Computed values

## triclinic C₁₀H₈Br₂Cl₂N₂Pt (P-1, no. 2)
r2SCAN+rVV10 results
nearest-neighbour H–C distance: 1.08 angstrom
nearest-neighbour N–C distance: 1.34 angstrom
d_NN(C–C): 1.38 angstrom
nearest-neighbour C–Br distance: 1.89 angstrom
nearest-neighbour N–Pt distance: 2.01 angstrom
nearest-neighbour Pt–Cl distance: 2.31 angstrom

## RbHTeOF4 (C2/c)
r2SCAN results
nearest-neighbour H–O distance: 0.98 angstrom
nearest-neighbour H–F distance: 1.65 angstrom
nearest-neighbour Te–O distance: 1.91 angstrom
nearest-neighbour Te–F distance: 1.98 angstrom
nearest-neighbour Rb–F distance: 2.84 angstrom

## orthorhombic TaVMo₃ intermetallic (Cmcm, no. 63)
r2SCAN results
nearest-neighbour V–Mo distance: 2.67 angstrom
d_NN(Mo–Mo): 2.71 angstrom
nearest-neighbour Ta–Mo distance: 2.72 angstrom

## Cu2HgSnSe2S2 (C2)
r2SCAN results
nearest-neighbour Cu–S distance: 2.28 angstrom
nearest-neighbour Cu–Se distance: 2.45 angstrom
nearest-neighbour Sn–S distance: 2.46 angstrom
nearest-neighbour Hg–S distance: 2.59 angstrom

## tetragonal manganese rhodium antimonide Mn₃Rh₄Sb (I4/mmm, no. 139)
r2SCAN results
nearest-neighbour Mn–Rh distance: 2.65 angstrom
nearest-neighbour Rh–Sb distance: 2.68 angstrom

## VMo2Si (P42/mmc)
r2SCAN results
d_NN(V–V): 2.37 angstrom
d_NN(Mo–Mo): 2.42 angstrom
nearest-neighbour Mo–Si distance: 2.66 angstrom

## tetragonal Nb₂Ni₉Au intermetallic (P4/mmm, no. 123)
r2SCAN results
nearest-neighbour Nb–Ni distance: 2.49 angstrom
d_NN(Ni–Ni): 2.54 angstrom
nearest-neighbour Ni–Au distance: 2.58 angstrom

## tetragonal cesium tantalum chloride Cs₃TaCl₇ (P4/mbm, no. 127)
r2SCAN+rVV10 results
nearest-neighbour Ta–Cl distance: 2.40 angstrom
nearest-neighbour Cs–Cl distance: 3.43 angstrom

## monoclinic Y₄SiPS₂ (P2/m, no. 10)
r2SCAN results
nearest-neighbour Y–P distance: 2.80 angstrom
nearest-neighbour Y–Si distance: 2.80 angstrom
nearest-neighbour Y–S distance: 2.86 angstrom

## tetragonal CaHfZn intermetallic (P4/nmm, no. 129)
r2SCAN results
nearest-neighbour Hf–Zn distance: 2.84 angstrom
nearest-neighbour Ca–Zn distance: 3.17 angstrom

## orthorhombic TaVW₃ intermetallic (Cmcm, no. 63)
r2SCAN results
nearest-neighbour V–W distance: 2.68 angstrom
d_NN(W–W): 2.73 angstrom
nearest-neighbour Ta–W distance: 2.74 angstrom

## hexagonal Zr₃Rh₃Zn₂ intermetallic (P6₃/mcm, no. 193)
r2SCAN results
d_NN(Zn–Zn): 2.63 angstrom
nearest-neighbour Zr–Rh distance: 2.69 angstrom

## orthorhombic yttrium molybdenum germanide Y₂Mo₃Ge₄ (Pnma, no. 62)
r2SCAN results
nearest-neighbour Mo–Ge distance: 2.58 angstrom
nearest-neighbour Y–Ge distance: 2.81 angstrom

## tetragonal Sc₄RuAu₃ intermetallic (P4/mmm, no. 123)
r2SCAN results
nearest-neighbour Sc–Ru distance: 2.79 angstrom
nearest-neighbour Sc–Au distance: 2.91 angstrom

## hexagonal HfZrSbAs (P-6m2, no. 187)
r2SCAN results
nearest-neighbour Hf–As distance: 2.66 angstrom
nearest-neighbour Zr–As distance: 2.69 angstrom
nearest-neighbour Hf–Sb distance: 2.93 angstrom
nearest-neighbour Zr–Sb distance: 2.96 angstrom

## orthorhombic Rh₅PtZn₆ intermetallic (Cmmm, no. 65)
r2SCAN results
nearest-neighbour Rh–Zn distance: 2.57 angstrom
nearest-neighbour Pt–Zn distance: 2.61 angstrom

## trigonal francium technetium fluoride Fr₂TcF₆ (P-3m1, no. 164)
r2SCAN results
nearest-neighbour Tc–F distance: 1.95 angstrom
nearest-neighbour Fr–F distance: 3.24 angstrom

## triclinic C₁₂H₂₀N₁₀O₆Zn (P-1, no. 2)
r2SCAN+rVV10 results
nearest-neighbour O–H distance: 0.98 angstrom
nearest-neighbour C–H distance: 1.08 angstrom
d_NN(N–N): 1.31 angstrom
nearest-neighbour C–N distance: 1.34 angstrom
d_NN(C–C): 1.38 angstrom
nearest-neighbour Zn–O distance: 2.11 angstrom

## monoclinic SnCl₄·8H₂O (C2/c, no. 15)
r2SCAN+rVV10 results
nearest-neighbour O–H distance: 0.97 angstrom
nearest-neighbour Sn–O distance: 2.11 angstrom
nearest-neighbour H–Cl distance: 2.26 angstrom
nearest-neighbour Sn–Cl distance: 2.41 angstrom

## monoclinic C₆H₅OF (P2₁, no. 4)
r2SCAN+rVV10 results
nearest-neighbour H–O distance: 0.98 angstrom
nearest-neighbour C–H distance: 1.08 angstrom
nearest-neighbour C–F distance: 1.35 angstrom
nearest-neighbour C–O distance: 1.36 angstrom

## monoclinic Cs₂CoBr₂F₂ (C2/m, no. 12)
r2SCAN+U+rVV10 results
nearest-neighbour Co–F distance: 1.91 angstrom
nearest-neighbour Co–Br distance: 2.75 angstrom
nearest-neighbour Cs–F distance: 2.86 angstrom

## monoclinic AmSbO₄ (P2₁/c, no. 14)
r2SCAN results
nearest-neighbour Sb–O distance: 1.96 angstrom
nearest-neighbour Am–O distance: 2.32 angstrom

## La2Ni4SnAs3 (P-4m2)
r2SCAN results
nearest-neighbour Ni–As distance: 2.38 angstrom
nearest-neighbour Ni–Sn distance: 2.51 angstrom
nearest-neighbour La–Ni distance: 3.13 angstrom

## triclinic C₁₀H₁₀ClCrNO₃ (P-1, no. 2)
r2SCAN+rVV10 results
nearest-neighbour N–H distance: 1.04 angstrom
nearest-neighbour H–C distance: 1.08 angstrom
nearest-neighbour N–C distance: 1.33 angstrom
d_NN(C–C): 1.37 angstrom
nearest-neighbour Cr–O distance: 1.59 angstrom
nearest-neighbour Cr–Cl distance: 2.17 angstrom